DFT results

Task: estimate the DFT (r2SCAN) result for In$_3$Ni$_2$ in P$\bar{3}$m1.
Answer: volumetric mass density 8.72 g cm⁻³, energy above the convex hull of competing phases -19 meV/atom, cohesive energy E$_c$ 3.51 eV per atom and N(E$_F$) 0.31 per eV per atom

Task: estimate the DFT (r2SCAN) result for Ir$_5$Si$_4$ in P2/m.
Answer: V/N 15 Å^3/atom

Task: estimate the r2SCANh result for AlBe$_2$N$_4$P in I$\bar{4}$2m.
Answer: computed bandgap 4.9 eV

Task: estimate the r2SCAN+rVV10 result for Al$_4$Sb$_2$SnTe(110) surface in I$\bar{4}$2m.
Answer: specific surface energy 0.7 J/m2

Task: estimate the DFT (r2SCAN) result for a self-trapped electron in Ca3WO6 in P21/c.
Answer: polaron stabilization energy 0.46 eV, energy level below the conduction band minimum 1.42 eV, lattice distortion energy 0.96 eV and hopping energy barrier E$_{hop}$ 0.22 eV

Task: estimate the hybrid DFT (HSE06) result for AlLaN$_2$ in C2/c.
Answer: static dielectric constant 31

Task: estimate the r2SCAN+rVV10+SOC result for Hg3PbSe4 in P-43m.
Answer: E$_f$ -0.2 eV per atom

Q: What does DFT (r2SCAN) give for Cs2ZrF6 in P-3m1?
A: The one-dimensional rms displacement of Cs atoms at 0 K is 0.048 angstrom, the one-dimensional rms displacement of Zr atoms at 0 K is 0.042 angstrom and the one-dimensional rms displacement of F atoms at 0 K is 0.078 angstrom.

Task: estimate the DFT (PBEsol) result for Ga2B2NAs3 in Cm.
Answer: E$_f$ 0.1 eV per atom

Q: What does hybrid DFT (HSE06) give for a native Sb interstitial ($\mathrm{Sb_{i}}$) in CaCuSb in P6$_3$/mmc (remark: further charges may be stable)?
A: The charge-state transition level (0/-1) referenced to the VBM is 0.00 eV and the charge-state transition level (0/-1) under the CBM is 0.29 eV.

Task: estimate the DFT (r2SCAN) result for MoO$_6$W in R3m (at 8 gigapascals).
Answer: lowest optical-branch frequency at the BZ center (negative for an imaginary mode) -122.9 1/cm

Q: What does hybrid DFT (HSE06) give for F on O's site in alpha-Al2O3 in R-3c (remark: shallow levels aren't counted)?
A: The q$_{max}$ (most positive stable charge) is 1 e and the min. stable charge state is -1 e.

Task: estimate the DFT (r2SCAN) result for MnNa$_5$S$_4$ in Pmmn.
Answer: electron effective mass along a 1.9 m_0, m$_e$*[010] 3.5 m_0 and electron effective mass along the c axis 9.4 m_0

Q: What does DFT (r2SCAN) give for Ca$_4$Rh$_7$Sb$_6$ in Im$\bar{3}$m?
A: The unscreened plasma frequency is 2.29 eV, the Fermi-surface rms average of v$_F$ is 3.26 ×10⁵ m/s and the λ × ρ$_0$ is 32.1 ×10⁻¹⁶ Ω m².

Task: estimate the r2SCAN+U result for CoSbF5 in C2/c.
Answer: mean net atomic charge of Co from Bader analysis 1.57 e, mean net atomic charge of Sb from Bader analysis 2.26 e and mean net atomic charge of F from Bader analysis -0.77 e

Task: estimate the DFT (PBEsol) result for Hg$_5$MgSe$_4$Te$_2$ in P3m1 (+2% biaxial (0001) strain at constant perpendicular cell length) (remark: without LO-TO splitting).
Answer: ω$_{max}$(Γ) 227 1/cm

Q: What does DFT (PBEsol) give for STiY in P4/nmm?
A: The lowest optical-branch frequency at the BZ center (negative for an imaginary mode) is 92.10 1/cm.

Q: What does r2SCAN+rVV10 give for AgInSe$_2$(101) [I$\bar{4}$2d] deposited on La$_2$O$_2$Se(0001) [P$\bar{3}$m1], lattice match 2?
A: The work of separation is 0.693 J/m2, the smallest cross-interface atomic separation is 2.09 angstrom and the interface dipole barrier is 1.30 eV.

In the lab, bulk ZrS (NaCl type, Fm-3m) shows a band gap of 0 eV (a metal, no gap).
Task: estimate the DFT (LDA) result for the (100) surface of ZrS in P4/nmm (8.9 Å film).
Answer: computed bandgap 0.0 eV

Q: What does hybrid DFT (HSE06) give for CCrF$_5$O$_3$Sr$_2$ in P2$_1$/c?
A: The largest sphere-integrated Cr moment magnitude is 2.41 μB.

Task: estimate the DFT (r2SCAN) result for Mg2Ni2In3 in C2/m.
Answer: product of resistivity and electron mean free path along the least favourable axis 24.0 ×10⁻¹⁶ Ω m²

Q: What does DFT (r2SCAN) give for CuMoO4-III in P-1?
A: The ratio of bulk modulus to shear modulus is 1.97, the longitudinal elastic wave velocity (v$_l$) is 5.64 km s⁻¹, the shear sound velocity is 3.10 km s⁻¹, the average sound velocity is 3.46 km s⁻¹, the Debye temp. is 461 K and the theoretical minimum κ$_L$ is 1.3 W/(m K).

Task: estimate the BEEF-vdW result for Ga$_2$GeMgN$_4$ in I$\bar{4}$2m.
Answer: lowest optical-branch frequency at the BZ center (negative for an imaginary mode) 190.9 1/cm

Task: estimate the r2SCAN+rVV10 result for MnPt(101) [P4/mmm] deposited on NiS(10$\bar{1}$1) [R3m].
Answer: smallest cross-interface atomic separation 2.33 angstrom

Q: What does DFT (PBEsol) give for MoN$_2$Ru in R$\bar{3}$m (using the TiMoN$_2$ cell parameters)?
A: The computed bandgap is 0.0 eV.

Q: What does DFT (r2SCAN) give for AgAl$_4$Pd$_3$Sr$_2$ in P$\bar{4}$m2?
A: The principal component of the electric field gradient at the strontium site is 1.69 ×10²¹ V/m², the strontium electric field gradient (EFG) asymmetry parameter is 0.14, the absolute value of the nuclear quadrupole coupling constant of strontium is 12.5 MHz, the highest NQR transition frequency for Sr is 2.07 MHz, the principal component of the electric field gradient at the silver site is 8.92 ×10²¹ V/m² and the silver electric field gradient (EFG) asymmetry parameter is 0.00.

Task: estimate the r2SCAN+rVV10 result for NbTa$_2$Te$_8$W in Pmm2 (using the NbWRe$_2$Te$_8$ cell parameters).
Answer: mean nearest-neighbour distance 2.752 angstrom and average nearest-neighbor distance at the 8-coordinate Ta site 2.939 angstrom

Q: What does DFT (r2SCAN) give for As$_4$Cu$_2$Mn$_2$Sr$_3$ in P$\bar{3}$m1?
A: The energy above the hull (EAH) is 0.0 meV/atom, the cohesive energy E$_c$ is 3.77 eV per atom and the volumetric mass density is 5.32 g cm⁻³.

In the lab, Ca3Fe2O12Si3 (Ia-3d) shows a C44 of 85 GPa (andradite, garnet, single crystal, 298 K, 96 mol% andradite).
Q: What does r2SCANh give for andradite (Ca$_3$Fe$_2$O$_{12}$Si$_3$)?
A: The stiffness matrix element C33 is 293 GPa, the stiffness matrix element C44 is 84.6 GPa and the stiffness matrix element C66 is 84.6 GPa.

Q: What does r2SCAN with HSE06 band edges give for N at the S position ($\mathrm{N_{S}}$) in MgS$_3$Zn$_2$ in Imm2 (at (0, 0.5, 0.23) on the 2b Wyckoff position)?
A: The charge-state transition level (0/-1) referenced to the VBM is 0.91 eV and the charge-state transition level (0/-1) under the CBM is 2.78 eV.

Task: estimate the hybrid DFT (HSE06) result for InO$_3$Pr perovskite (remark: 4f levels left out).
Answer: computed min. direct gap 4.21 eV

Task: estimate the DFT (r2SCAN) result for F$_7$Gd$_2$Na in R$\bar{3}$m.
Answer: energy above the hull (EAH) 78 meV/atom, cohesive energy E$_c$ 5.59 eV per atom and volumetric mass density 5.31 g cm⁻³